crystal & symmetry & system & method & heat-carrier mean free path (median) [nm] & median v$_{g}$ (heat carriers) [km/s] & median relaxation time of heat-carrying phonons [ps] \\
\hline
FeAs2O6 & C2/m & at 300 K & r2SCAN+U & 41 & 3.8 & 11 \\
C40 niobium disilicide & P6$_{2}$22, no. 180 & 600 K & r²SCAN & 30 & 4.5 & 6.5 \\
Al1 Cr1 La2 O6 & C2/m, no. 12 & 600 K & r2SCAN+U & 3.0 & 3.1 & 1.1 \\
Mn2 O14 P4 Si1 & C2/c, no. 15 & 600 K & r2SCAN+U & 2.5 & 2.5 & 1.1 \\
MgSn2Se4 & C2/m & at 300 K & r2SCAN+rVV10 & 13 & 1.7 & 6.8 \\
Ir1 Mn1 Si1 Ti1 & F-43m, no. 216 & 300 K & r²SCAN & 59 & 3.1 & 16 \\
Cr1 Ga1 O8 Pt2 & Cmmm, no. 65 & 600 K & r²SCAN & 32 & 3.7 & 8.1 \\
WC-type ruthenium monoboride & - & 600 K & r²SCAN & 30 & 3.5 & 8.3 \\
strontium zinc oxide (SrZnO$_{2}$) & Pnma, no. 62 & 600 K & r²SCAN & 10 & 2.8 & 3.2 \\
P2 Pt1 Si3 & P1, no. 1 & 600 K & r²SCAN & 170 & 3.6 & 43 \\
As2 Ca2 Mg1 & Cmc2$_{1}$, no. 36 & 300 K & r2SCAN+rVV10 & 24 & 2.6 & 9.1 \\
SrMnSi2O6 & C2/c & at 300 K & r2SCAN+U & 15 & 3.1 & 4.8 \\